DFT-PBEsol run on chalcopyrite silver aluminum telluride finished: cell volume = 478.9 Å³, number of formula units Z = 4, volume per atom = 29.93 Å³